derived from AMSET without the carriers' screening of phonons (r²SCAN's bands fitted to HSE06's, with spin-orbit coupling), and from the phonons' Boltzmann equation (r²SCAN+rVV10) predicts that Cs2RbAg3P2 (space group R-3m, no. 166) has a p-type zT_max at 600 K with κ_lat extrapolated from 300 K of 0.6.

derived from AMSET without the carriers' screening of phonons (r²SCAN's bands fitted to HSE06's, with spin-orbit coupling), and from the phonons' Boltzmann equation (r²SCAN+rVV10) gives ZnIn3AsSe4 (space group P1, no. 1) a p-type zT_max at 600 K with κ_lat extrapolated from 300 K of 0.248.

derived from AMSET without the carriers' screening of phonons (r²SCAN's bands fitted to HSE06's, with spin-orbit coupling), and from the phonons' Boltzmann equation (r²SCAN+rVV10) gives Al2GeTe (space group I-42d) a p-type zT_max at 600 K with κ_lat extrapolated from 300 K of 0.138.

derived from AMSET without the carriers' screening of phonons (r²SCAN's bands fitted to HSE06's, with spin-orbit coupling), and from the phonons' Boltzmann equation (r²SCAN) predicts that Föppl-structure Li2O2 has a p-type zT_max at 600 K with κ_lat extrapolated from 300 K of 0.073.

derived from AMSET without the carriers' screening of phonons (r²SCAN's bands fitted to HSE06's, with spin-orbit coupling), and from the phonons' Boltzmann equation (r²SCAN) gives ThNiSn (space group F-43m, no. 216) a p-type zT_max at 600 K with κ_lat extrapolated from 300 K of 0.703.